First-principles data

TiNb₄C₄ (I4/m) by MACE-MPA-0 (machine-learned potential) -> unit cell volume 220.9 Å³, number of formula units Z 2
Hf4ZnInC2 (P-6m2) by PET-MAD-S 1.6 (machine-learned potential) -> unit cell volume 133.9 Å³, number of atoms in the cell 8
SbS (P2₁/c) by vdW-DF-cx -> unit cell volume 222.0 Å³, number of atoms in the cell 8
Bi4GeSe7 (P-3m1) by rev-vdW-DF2 -> unit cell volume 335.5 Å³, number of atoms in the cell 12
Zn₃S₂Se (Imm2) by r2SCAN meta-GGA -> unit cell volume 246.9 Å³, number of atoms in the cell 12
Gd2CuTiO6 (P21/c) by r²SCAN+U -> unit cell volume 232.0 Å³, number of formula units Z 2
chalcopyrite CuGaSe2 (I-42d) by DFT-LDA -> unit cell volume (16 atoms) 335.5 Å³, volume per atom 20.97 Å³
GeSe₂ (P4₂/mnm) by SOGGA11 -> unit cell volume 144.1 Å³, number of formula units Z 2, volume per atom 24.02 Å³
Cd₂Hg₂S₃Se (Pm) by PET-MAD-S 1.6 (machine-learned potential) -> unit cell volume 212.8 Å³, number of formula units Z 1
BaAl₂HfO₆ (R32) by MACE-MPA-0 (machine-learned potential) -> unit cell volume (hexagonal axes, Z = 3) 337.5 Å³
C₁₀H₁₅N₃S₈ (P1) by PET-OMat-S+D3(BJ) (machine-learned potential) -> unit cell volume (36 atoms) 439.7 Å³
LiLa₂AuO₂Te₂ (P-4m2) by DFT (PBEsol) -> unit cell volume 167.2 Å³, number of formula units Z 1, volume per atom 20.90 Å³